{"formula": "Mn₂CoSn₃(001) slab", "sg": "Cmmm", "case": "outermost layer 2 Sn, subsurface Mn₂CoSn and, on the other side, outermost layer Mn₂CoSn, subsurface 2 Sn", "xc": "r2SCAN", "mean surface excess energy per unit area [J/m^2]": 0.86, "average of the principal surface stresses (mean of both faces, tension positive) [N/m]": 1.8}
{"formula": "YCo₃P₂(010) slab", "sg": "Pmmn", "case": "outermost layer YCo₃P₂, subsurface Co and, on the other side, outermost layer Co, subsurface P", "xc": "r2SCAN", "mean surface excess energy per unit area [J/m^2]": 1.91, "average of the principal surface stresses (mean of both faces, tension positive) [N/m]": 0.9}
{"formula": "Cs3(B12H12)Br", "sg": "R-3m", "case": "(10-11) surface, ending in half a plane of Cs2Br over H", "xc": "r2SCAN", "mean surface excess energy per unit area [J/m^2]": 0.19, "average of the principal surface stresses (mean of both faces, tension positive) [N/m]": 0.0}
{"formula": "BaPtAuAl₅(011) slab", "sg": "Imm2", "case": "outermost layer half a plane of Ba, subsurface Al", "xc": "r2SCAN", "mean surface excess energy per unit area [J/m^2]": 1.17, "average of the principal surface stresses (mean of both faces, tension positive) [N/m]": 1.3}
{"formula": "Ca₃CuIrO₆(110) slab", "sg": "C2/c", "case": "outermost layer O, subsurface Ca and, on the other side, outermost layer CaO, subsurface O", "xc": "r2SCAN", "mean surface excess energy per unit area [J/m^2]": 1.20, "average of the principal surface stresses (mean of both faces, tension positive) [N/m]": 0.2}
{"formula": "MnPd₃Pt₂(001) slab", "sg": "Cmmm", "case": "outermost layer PdPt₂, subsurface MnPd₂ and, on the other side, outermost layer MnPd₂, subsurface PdPt₂", "xc": "r2SCAN", "mean surface excess energy per unit area [J/m^2]": 1.91, "average of the principal surface stresses (mean of both faces, tension positive) [N/m]": 2.2}
{"formula": "NbFe₄Ru(110) slab", "sg": "F4̄3m", "case": "outermost layer 2 Fe, subsurface NbFe₂Ru and, on the other side, outermost layer NbFe₂Ru, subsurface 2 Fe", "xc": "r2SCAN", "mean surface excess energy per unit area [J/m^2]": 2.54, "average of the principal surface stresses (mean of both faces, tension positive) [N/m]": 2.4}
{"formula": "Ni₂Ta₉S₆(112̄0) slab", "sg": "P6̄2m", "case": "outermost layer half a plane of S, subsurface Ta (out of Ta₂S), S, half a plane of S and 2 Ta and, on the other side, outermost layer half a plane of S, subsurface TaS (out of Ta₂S), 2 Ta, half a plane of S and Ta", "xc": "r2SCAN", "mean surface excess energy per unit area [J/m^2]": 1.44, "average of the principal surface stresses (mean of both faces, tension positive) [N/m]": -0.9}
{"formula": "ScPt₂In(111) slab", "sg": "Fm3̄m", "case": "outermost layer In, subsurface Pt and, on the other side, outermost layer Pt, subsurface Sc", "xc": "r2SCAN", "mean surface excess energy per unit area [J/m^2]": 1.42, "average of the principal surface stresses (mean of both faces, tension positive) [N/m]": 1.7}
{"formula": "AgGe₂As₃(001) slab", "sg": "Cc", "case": "outermost layer 3 As, subsurface AgGe₂ and, on the other side, outermost layer AgGe₂, subsurface 3 As", "xc": "r2SCAN", "mean surface excess energy per unit area [J/m^2]": 0.52, "average of the principal surface stresses (mean of both faces, tension positive) [N/m]": 0.8}
{"formula": "CaYCu₄Si₄(001) slab", "sg": "P4/mmm", "case": "outermost layer Ca, subsurface Si and, on the other side, outermost layer Si, subsurface 2 Cu, Si and Y", "xc": "r2SCAN", "mean surface excess energy per unit area [J/m^2]": 1.61, "average of the principal surface stresses (mean of both faces, tension positive) [N/m]": -0.1}
{"formula": "Sc₈C₂N₃(201̄) slab", "sg": "C2/m", "case": "outermost layer Sc₄C₂N, subsurface Sc₄N₂ and, on the other side, outermost layer Sc₄N₂, subsurface Sc₄C₂N", "xc": "r2SCAN", "mean surface excess energy per unit area [J/m^2]": 1.29, "average of the principal surface stresses (mean of both faces, tension positive) [N/m]": 2.1}
{"formula": "Co₂Ga₂Sn(101̄0) slab", "sg": "P3̄m1", "case": "outermost layer Sn, subsurface CoGa and, on the other side, outermost layer CoGa, subsurface CoGa", "xc": "r2SCAN", "mean surface excess energy per unit area [J/m^2]": 1.14, "average of the principal surface stresses (mean of both faces, tension positive) [N/m]": 1.5}
{"formula": "LaPd₄In₂(110) slab", "sg": "I4/mmm", "case": "outermost layer Pd, subsurface 2 In and, on the other side, outermost layer LaPd₂, subsurface Pd", "xc": "r2SCAN", "mean surface excess energy per unit area [J/m^2]": 1.11, "average of the principal surface stresses (mean of both faces, tension positive) [N/m]": 1.7}
{"formula": "SbB₂O₄F(101̄0) slab", "sg": "P3₂", "case": "outermost layer O, subsurface SbF and, on the other side, outermost layer F, subsurface O and SbB", "xc": "r2SCAN", "mean surface excess energy per unit area [J/m^2]": 0.59, "energy of occupied surface states above the valence band maximum [eV]": 0.46, "unoccupied surface-state position below the conduction band edge [eV]": 1.62, "average of the principal surface stresses (mean of both faces, tension positive) [N/m]": 1.2}
{"formula": "La₄Co₃MnO₁₂(100) slab", "sg": "P1̄", "case": "outermost layer O, subsurface O and O and, on the other side, outermost layer 2 O, subsurface O", "xc": "r2SCAN", "mean surface excess energy per unit area [J/m^2]": 1.39, "average of the principal surface stresses (mean of both faces, tension positive) [N/m]": 1.1}
{"formula": "CaNi₄Sn₂(110) slab", "sg": "I4/mcm", "case": "outermost layer 2 Ca, subsurface Sn and, on the other side, outermost layer Sn, subsurface 2 Ni", "xc": "r2SCAN", "mean surface excess energy per unit area [J/m^2]": 1.39, "average of the principal surface stresses (mean of both faces, tension positive) [N/m]": 0.4}
{"formula": "MgHgSi2As4", "sg": "I-4", "case": "(001) surface, ending in half a plane of As over HgSi and, on the other side, ending in half a plane of As over MgSi", "xc": "r2SCAN", "mean surface excess energy per unit area [J/m^2]": 0.87, "energy of occupied surface states above the valence band maximum [eV]": 0.23, "unoccupied surface-state position below the conduction band edge [eV]": 0.13, "average of the principal surface stresses (mean of both faces, tension positive) [N/m]": 1.2}
{"formula": "ordered BaIn₀.₅Ga₁.₅Al₂(100) slab", "sg": "P4̄m2", "case": "outermost layer BaGa₂Al₂, subsurface BaInGaAl₂ and, on the other side, outermost layer BaInGaAl₂, subsurface BaGa₂Al₂", "xc": "r2SCAN", "mean surface excess energy per unit area [J/m^2]": 0.77, "average of the principal surface stresses (mean of both faces, tension positive) [N/m]": 1.2}
{"formula": "Y6Mg5Zn", "sg": "Cmmm", "case": "(001) surface, ending in 3 Y over Mg2Zn and, on the other side, ending in 3 Mg over 3 Y", "xc": "r2SCAN", "mean surface excess energy per unit area [J/m^2]": 1.02, "average of the principal surface stresses (mean of both faces, tension positive) [N/m]": 1.5}
{"formula": "La₂RuRh₃As₄(001) slab", "sg": "P4̄m2", "case": "outermost layer half a plane of La, subsurface Rh and, on the other side, outermost layer half a plane of La, subsurface As", "xc": "r2SCAN", "mean surface excess energy per unit area [J/m^2]": 1.45, "average of the principal surface stresses (mean of both faces, tension positive) [N/m]": 0.6}
{"formula": "LaMg₄Cu(0001) slab", "sg": "P6̄2m", "case": "outermost layer 3 Mg, subsurface LaMgCu and, on the other side, outermost layer LaMgCu, subsurface 3 Mg", "xc": "r2SCAN", "mean surface excess energy per unit area [J/m^2]": 0.93, "average of the principal surface stresses (mean of both faces, tension positive) [N/m]": 0.4}
{"formula": "NiAs-type NiSb(101̄1) slab", "case": "outermost layer Ni, subsurface Sb and, on the other side, outermost layer Sb, subsurface Ni", "xc": "r2SCAN", "mean surface excess energy per unit area [J/m^2]": 1.10, "average of the principal surface stresses (mean of both faces, tension positive) [N/m]": 0.5}
{"formula": "TaW", "sg": "Pm-3m", "case": "(100) surface, ending in Ta over W and, on the other side, ending in W over Ta", "xc": "r2SCAN", "mean surface excess energy per unit area [J/m^2]": 3.81, "average of the principal surface stresses (mean of both faces, tension positive) [N/m]": 0.9}